Simulation summary

Compound; Space group; Functional; Result
monoclinic Pt2Cu3Zn4; C2/m; r2SCAN meta-GGA; "nearest neighbours (Cu–Zn) 2.57 Å; nearest neighbours (Pt–Zn) 2.61 Å"
monoclinic Tb(NO3)3; P21/c; r²SCAN+rVV10; "nearest neighbours (N–O) 1.22 Å; nearest neighbours (Tb–O) 2.33 Å"
monoclinic K2SrPbF8; P2/m; r2SCAN meta-GGA; "nearest neighbours (Pb–F) 2.12 Å; nearest neighbours (Sr–F) 2.42 Å; nearest neighbours (K–F) 2.58 Å"
orthorhombic Sr2CaPd2; Immm; r2SCAN meta-GGA; "nearest neighbours (Pd–Pd) 2.78 Å; nearest neighbours (Ca–Pd) 2.95 Å; nearest neighbours (Sr–Pd) 3.20 Å"
tetragonal MgCu5Al2; P4/mmm; r2SCAN meta-GGA; "nearest neighbours (Cu–Al) 2.52 Å; nearest neighbours (Cu–Cu) 2.52 Å; nearest neighbours (Mg–Cu) 2.61 Å"
Cs7O2Br3; I4/mmm; r²SCAN+rVV10; "nearest neighbours (Cs–O) 2.69 Å; nearest neighbours (Cs–Br) 3.74 Å"
monoclinic Zr4PtAu3; Cm; r2SCAN meta-GGA; "nearest neighbours (Zr–Pt) 2.70 Å; nearest neighbours (Zr–Au) 2.82 Å"
orthorhombic SrPd2Ga5; Immm; r2SCAN meta-GGA; "nearest neighbours (Pd–Ga) 2.41 Å; nearest neighbours (Sr–Pd) 3.35 Å"
monoclinic Rb2SrCd2S4; C2/m; r²SCAN+rVV10; "nearest neighbours (Cd–S) 2.46 Å; nearest neighbours (Sr–S) 2.95 Å; nearest neighbours (Rb–S) 3.43 Å"
rhombohedral NaBa3NbS6; R-3c; r²SCAN+rVV10; "nearest neighbours (Nb–S) 2.48 Å; nearest neighbours (Na–S) 2.88 Å; nearest neighbours (Ba–S) 3.16 Å"
orthorhombic LaY2Te4; Cmcm; r²SCAN+rVV10; "nearest neighbours (Y–Te) 3.01 Å; nearest neighbours (La–Te) 3.22 Å"
hexagonal ZrNi4B; P6/mmm; r2SCAN meta-GGA; "nearest neighbours (Ni–B) 2.01 Å; nearest neighbours (Ni–Ni) 2.40 Å; nearest neighbours (Zr–B) 2.77 Å; nearest neighbours (Zr–Ni) 2.77 Å"
triclinic Ba2MgMo4(P2O7)4; P1; r²SCAN+U; "nearest neighbours (P–O) 1.48 Å; nearest neighbours (Mg–O) 1.97 Å; nearest neighbours (Mo–O) 2.05 Å; nearest neighbours (Ba–O) 2.67 Å"
monoclinic BaYBr5; C2/c; r²SCAN+rVV10; "nearest neighbours (Y–Br) 2.73 Å; nearest neighbours (Ba–Br) 3.24 Å"
RhIrPd; Pmmn; r2SCAN meta-GGA; "nearest neighbours (Rh–Ir) 2.65 Å; nearest neighbours (Pd–Pd) 2.72 Å"
BiClF2; Cmcm; r²SCAN+rVV10; "nearest neighbours (Bi–F) 2.38 Å; nearest neighbours (Bi–Cl) 2.84 Å"
Ni5Sb; Cmmm; r2SCAN meta-GGA; "nearest neighbours (Ni–Ni) 2.46 Å; nearest neighbours (Ni–Sb) 2.58 Å"
orthorhombic Nb4Al; Fmmm; r2SCAN meta-GGA; "nearest neighbours (Nb–Al) 2.79 Å; nearest neighbours (Nb–Nb) 2.80 Å"
monoclinic C18H12Br2; P21/c; r²SCAN+rVV10; "nearest neighbours (C–H) 1.08 Å; nearest neighbours (C–C) 1.37 Å; nearest neighbours (C–Br) 1.90 Å"
triclinic LiLa2VO6; P-1; r2SCAN meta-GGA; "nearest neighbours (V–O) 1.69 Å; nearest neighbours (Li–O) 1.95 Å; nearest neighbours (La–O) 2.34 Å"
monoclinic Li2BaNpF8; C2; r2SCAN meta-GGA; "nearest neighbours (Li–F) 1.89 Å; nearest neighbours (Np–F) 2.23 Å; nearest neighbours (Ba–F) 2.59 Å"
tetragonal Y2MgFeC; P4/mmm; r2SCAN meta-GGA; "nearest neighbours (Fe–C) 1.90 Å; nearest neighbours (Y–C) 2.53 Å; nearest neighbours (Y–Mg) 3.16 Å"
monoclinic LaIn2AlS6; C2/c; r²SCAN+rVV10; "nearest neighbours (Al–S) 2.22 Å; nearest neighbours (In–S) 2.43 Å; nearest neighbours (La–S) 2.89 Å"
FrLiCdS2; I-4m2; r²SCAN+rVV10; "nearest neighbours (Cd–S) 2.54 Å; nearest neighbours (Li–S) 2.54 Å; nearest neighbours (Fr–S) 3.72 Å"